Calculated properties

Calculations on iron monoantimonide [No. 194] with DFT-PBEsol (remark: doubtful) yield a conventional cell volume of 65.73 Å³, a number of formula units Z of 2 and a volume per atom of 16.43 Å³.
Calculations on MgZn3Te4 [No. 31] with r2SCAN+rVV10 yield a unit cell volume of 470.9 Å³ and a number of formula units Z of 2.
With RPBE, we obtain for NiInSn [No. 216] a unit cell volume of 250.3 Å³, a number of atoms in the cell of 12 and a volume per atom of 20.86 Å³.
With CHGNet 0.3.0 (machine-learned potential), we obtain for BaCoZnAl [R3m] a unit cell volume (hexagonal axes, Z = 3) of 278.2 Å³.
Calculations on Ag6AlF8 [No. 164] with DFT-r2SCAN yield a conventional cell volume (Z = 1) of 225.0 Å³.
With DFT-HSE06, we obtain for ordered Cd0.25Hg0.75Te [No. 121] a unit cell volume of 564.2 Å³ and a number of atoms in the cell of 16.
With DFT (LDA), we obtain for In6Ga2Te6SeS [No. 1] a cell volume of 418.7 Å³ and a number of formula units Z of 1.
With DFT-PBEsol, we obtain for InCdTiCl6 [No. 149] a unit cell volume of 245.4 Å³, a number of atoms in the cell of 9 and a volume per atom of 27.26 Å³.
With DFT-r2SCAN, we obtain for lead metastannate [No. 167] a cell volume (hexagonal axes, 30 atoms) of 404.9 Å³.
Calculations on B1 zirconium carbide with MACE-MPA-0 (machine-learned potential) yield a unit cell volume (Z = 4) of 105.8 Å³ and a volume per atom of 13.22 Å³.
Calculations on Mg3Rh5 [No. 229] with DFT-r2SCAN yield a cell volume of 231.4 Å³ and a number of formula units Z of 2.
Calculations on Hf2ZrNbO8 [Pmm2] with PET-OMAD-S (machine-learned potential) yield a unit cell volume of 129.4 Å³ and a number of atoms in the cell of 12.
Calculations on LaTaCl8 [No. 3] with PBE+D3(BJ) yield a cell volume of 291.7 Å³ and a number of atoms in the cell of 10.
Calculations on Si2GeSn [R3m] with PET-OMat-S (machine-learned potential) yield a unit cell volume (hexagonal axes) of 296.8 Å³, a number of atoms in the cell of 12 and a volume per atom of 24.73 Å³.
With r2SCAN+rVV10, we obtain for Mg3MoO6 [No. 148] a cell volume (hexagonal axes, Z = 6) of 641.4 Å³.
Calculations on LiTiSCl3 [P2/m] with rev-vdW-DF2 yield a unit-cell volume of 247.4 Å³ and a number of formula units Z of 2.